{"formula": "Co₃Al₂Ge₂", "sg": "Immm", "xc": "GGA-PBEsol", "volume of the unit cell [Å³]": 177.0, "number of formula units Z": 2, "volume per atom [Å³]": 12.65}
{"formula": "YInSe₃", "sg": "P3m1", "xc": "r2SCAN+rVV10", "cell volume V [Å³]": 143.7, "number of atoms in the cell": 5}
{"formula": "FeZrCl₆", "sg": "C2/c", "xc": "r2SCAN+U+rVV10", "conventional cell volume (Z = 4) [Å³]": 800.6, "volume per atom [Å³]": 25.02}
{"formula": "K₂InLiTeSe", "sg": "I2₁2₁2₁", "xc": "HSE", "cell volume (Z = 4) [Å³]": 776.0}
{"formula": "Fe₂CoMn", "sg": "R-3m", "xc": "MEAM (force field)", "unit cell volume (hexagonal axes, 12 atoms) [Å³]": 141.1}
{"formula": "cubic CsClO₄", "xc": "r²SCAN", "cell volume V [Å³]": 492.2, "number of atoms in the cell": 24}
{"formula": "LiV₃O₄", "sg": "I4₁32", "xc": "r²SCAN", "cell volume V [Å³]": 589.4, "number of atoms in the cell": 64, "volume per atom [Å³]": 9.210}
{"formula": "AlPO₄", "sg": "I-4", "xc": "GGA-PBEsol", "unit cell volume (12 atoms) [Å³]": 187.9}
{"formula": "Cd₂Zn₂SeS₃", "sg": "C2", "xc": "r²SCAN", "unit-cell volume [Å³]": 368.8, "number of formula units Z": 2, "volume per atom [Å³]": 23.05}
{"formula": "RhNiAl", "sg": "P3m1", "xc": "PET-OMat-S (machine-learned potential)", "conventional cell volume [Å³]": 80.14, "number of formula units Z": 2}
{"formula": "alpha-V₂O₅", "xc": "PET-OMAD-S (machine-learned potential)", "cell volume V (14 atoms) [Å³]": 179.8}
{"formula": "Cd₅SSe₄", "sg": "R-3m", "xc": "GGA-PBE", "cell volume V (hexagonal axes) [Å³]": 701.9, "number of formula units Z": 3}